DFT results

Q: What does PBEsol give for Mn2PCl (P3m1, trigonal) (remark: not the ground state)?
A: The magnetic moment is 6.04 μB per formula unit.

Task: estimate the HSE12 result for HfTi2Cr2N5 (R3m, rhombohedral) (remark: another spin order may be lower).
Answer: magnetic moment 5.31 μB per formula unit

Q: What does r2SCAN give for Er2PdGa3 (Cm) (remark: 4f moments left out)?
A: The magnetic moment is 0.00 μB per formula unit.

Q: What does r2SCAN give for Y3InN (Pm-3m, cubic)?
A: The magnetic moment is 0.00 μB per formula unit.

Task: estimate the PBEsol result for MnSi2 (Fm-3m, cubic) (remark: another spin order may be lower).
Answer: magnetic moment 1.43 μB per formula unit

Task: estimate the r2SCAN result for Sc3Ni3In4 (Im-3m, cubic).
Answer: magnetic moment 0.00 μB per formula unit

Task: estimate the r²SCAN+rVV10 result for KGaPaCl6 (P-31c, trigonal).
Answer: magnetic moment 1.00 μB per formula unit

Task: estimate the LDA result for Pd2InAl (P21).
Answer: magnetic moment 0.00 μB per formula unit

Task: estimate the r2SCAN result for LiHfPdIn (F-43m, cubic).
Answer: magnetic moment 0.00 μB per formula unit

Task: estimate the HSE03 result for La2TbAg (I4/mmm) (remark: another spin order may be lower).
Answer: magnetic moment 6.82 μB per formula unit

Q: What does r2SCAN give for CsKAs3 (Fmmm, orthorhombic)?
A: The magnetic moment is 0.00 μB per formula unit.

Task: estimate the r²SCAN+U result for Cs2Mn(SeO4)2·6H2O Tutton's salt.
Answer: magnetic moment 5.00 μB per formula unit

Task: estimate the r²SCAN+U result for SrNiO2 (Cmcm, orthorhombic).
Answer: magnetic moment 0.00 μB per formula unit

Q: What does r2SCAN give for Sc7Ge2Te2 (Imm2)?
A: The magnetic moment is 0.00 μB per formula unit.

Task: estimate the r²SCAN+rVV10 result for ThFe2 (Fd-3m, cubic).
Answer: magnetic moment 3.73 μB per formula unit

Task: estimate the r2SCAN result for KIn(CN2)2 (R-3m, rhombohedral).
Answer: magnetic moment 0.00 μB per formula unit

Q: What does r2SCAN give for La3Cu4 (Cmcm, orthorhombic)?
A: The magnetic moment is 0.00 μB per formula unit.

Task: estimate the r2SCAN result for Ca4Mn6MoO16 (Fmm2, orthorhombic).
Answer: magnetic moment 0.00 μB per formula unit

Task: estimate the r²SCAN+U result for Ce4U2O11 (C2, monoclinic).
Answer: magnetic moment 6.00 μB per formula unit

Task: estimate the r²SCAN+rVV10 result for Cs2NaTiBr6 (Fm-3m, cubic).
Answer: magnetic moment 0.00 μB per formula unit

Q: What does r2SCAN give for Ti5Bi (P-62m, hexagonal)?
A: The magnetic moment is 0.03 μB per formula unit.

Task: estimate the r2SCAN result for FeRh6Pd (P4/mmm, tetragonal).
Answer: magnetic moment 0.00 μB per formula unit

Task: estimate the r2SCAN result for Pr2Mn2O3Se2 (I4/mmm, tetragonal) (remark: 4f moments left out).
Answer: magnetic moment 0.00 μB per formula unit

Task: estimate the HSE06 result for Mg5CoS6 (C2/m, monoclinic) (remark: another spin order may be lower).
Answer: magnetic moment 3.0 μB per formula unit